Simulation summary

We ran r2SCAN on Ti2WO6 [P42/mnm] and found that its net magnetic moment is 0.00 μB/formula unit.
When Na3Ru2P2 [I4/mmm] is calculated with r2SCAN, the magnetic moment is 0.00 μB per formula unit.
We ran r2SCAN on SrYPd6 [Fm-3m] and found that its total spin moment is 0.00 μB per formula unit.
When MnZrO3 [R3c] is calculated with r2SCAN, the net magnetic moment is 0.00 μB per formula unit.
We ran PBE+U on Gd4Zn5Ge6 [Cmc21] (remark: other calculations of this phase find no net moment) and found that its net magnetic moment is 28.12 μB/formula unit.
We ran LDA on Mn2Zr2CSi2 [I4/mmm] (remark: another spin order may be lower) and found that its total magnetic moment is 1.47 μB per formula unit.
We ran r2SCAN+rVV10 on (CH6N3)(N3O4) [P-1] and found that its magnetic moment is 0.00 μB per formula unit.
When LaNi4Co [Cmmm] is calculated with PBEsol, the total spin moment is 2.50 μB/formula unit.
We ran r2SCAN on YFeCoSi2 [I-4m2] and found that its total magnetic moment is 0.22 μB per formula unit.
We ran r2SCAN on CoIr3Pt8 [C2/m] (remark: another spin order may be lower) and found that its net magnetic moment is 4.37 μB/formula unit.
We ran r2SCAN on BaCaZn [P4/nmm] (remark: the magnetic order is undecided) and found that its net magnetic moment is 0.05 μB/formula unit.
When Na2PaTi2S6 [C2/m] is calculated with r2SCAN, the magnetic moment is 0.00 μB per formula unit.
We ran r2SCAN on LiBH4 [Cmc21] and found that its total magnetic moment per formula unit is 0.00 μB.
We ran vdW-DF-C09 on Fe9PtPd2 [P4/mmm] (remark: another spin order may be lower) and found that its net moment is 25.01 μB/formula unit.
When InRhVO6 [Pmmn] is calculated with r2SCAN, the total spin moment is 0.00 μB per formula unit.
When AgSbBr6 [R-3] is calculated with HSEsol, the magnetic moment is 0.00 μB per formula unit.
We ran r2SCAN on Lu2MnPt2 [Immm] and found that its magnetic moment is 0.00 μB/formula unit.
We ran HSEsol on c-BAs and found that its magnetic moment is 0.00 μB per formula unit.
We ran MN12-SX on Ba3Ta2CrO9 [P-3m1] (remark: another spin order may be lower) and found that its total magnetic moment is 2.00 μB/formula unit.
When AlPSe4 [I-4] is calculated with r2SCAN, the total magnetic moment per formula unit is 0.00 μB.
We ran r2SCAN on Ba5Ta2Sb2O15 [P-3m1] and found that its magnetic moment is 0.00 μB/formula unit.
We ran r2SCAN+rVV10 on 4Hc-TaSe2 and found that its magnetic moment is 0.8 μB/formula unit.
When Zn3InGe4O12 [R3] is calculated with r2SCAN, the magnetic moment per formula unit is 0.00 μB.
When Li5MnO3 [P21/m] is calculated with PBE, the total magnetic moment per formula unit is 0.00 μB.